DFT results

Compound	Space group	Theory	Result
SrCaPb	Pnma	DFT-PBE	unit cell volume (12 atoms) 437.3 Å³
AgBiSnSe3	P3m1	HSEsol	cell volume (Z = 2) 297.8 Å³
La6O8(O2)	P21/c	DFT-r2SCAN	cell volume (32 atoms) 513.0 Å³; volume per atom 16.03 Å³
IrAs3	Im-3	revTPSS	unit cell volume 612.2 Å³; number of formula units Z 8
K3H2F	Immm	r2SCAN+D3(BJ)	unit cell volume (Z = 2) 245.4 Å³
ordered CdS0.5Te0.5	I-42d	r2SCAN+SOC	volume of the unit cell (16 atoms) 478.4 Å³
Ca2SiB2O7	P21	DFT-HSE06	volume of the conventional unit cell 242.4 Å³; number of formula units Z 2
CaGeF4	P4/nmm	PET-MAD-S 1.6+D3(BJ) (machine-learned potential)	volume of the unit cell (12 atoms) 156.9 Å³
PbGa	R-3m	SCAN	unit-cell volume (hexagonal axes, 6 atoms) 154.1 Å³
SrPt2ZnCd	I-4m2	optPBE-vdW	volume of the unit cell 220.9 Å³; number of atoms in the cell 10
TaPtGa	P63/mmc	DFT-r2SCAN	cell volume (6 atoms) 94.32 Å³; volume per atom 15.72 Å³
LiIn2Ga4	Fmmm	DFT-r2SCAN	conventional cell volume 1152 Å³; number of atoms in the cell 56
LaNiRhGaSb	P4/nmm	DFT-r2SCAN	unit cell volume (Z = 2) 192.8 Å³; volume per atom 19.28 Å³
ordered Mg0.25Cd0.5Zn0.25GeN2	Pc	HSE06+D3	conventional cell volume 383.7 Å³; number of atoms in the cell 32
Y2HfO5	Cmcm	DFT-r2SCAN	cell volume V 493.5 Å³; number of atoms in the cell 32
MnFe4B2P	I4/mcm	DFT-r2SCAN	cell volume 312.0 Å³; number of formula units Z 4
Sr5CaGa4As8	C2	DFT-r2SCAN	volume of the conventional unit cell (36 atoms) 955.5 Å³
CaMnTiN3	P4/nmm	DFT-r2SCAN	unit-cell volume 156.7 Å³; number of atoms in the cell 12; volume per atom 13.06 Å³
Li3Mg2Cr3O8	F222	DFT-PBEsol	volume of the unit cell 550.4 Å³; number of atoms in the cell 64
CaY4Hg2Te2	Cmce	r2SCAN+rVV10	cell volume V 1004 Å³; number of atoms in the cell 36; volume per atom 27.88 Å³
RbAg2AuSe2	C2/m	DFT-PBEsol	unit cell volume 350.6 Å³; number of atoms in the cell 12
PdPt4Ag4	I4/mmm	DFT-PBEsol	volume of the conventional unit cell 279.6 Å³; number of formula units Z 2
spinel MgIn2S4	-	r2SCAN+rVV10	unit cell volume (Z = 8) 1245 Å³
rock-salt LaP	Fm-3m	DFT (LDA)	volume of the conventional unit cell 209.4 Å³; number of formula units Z 4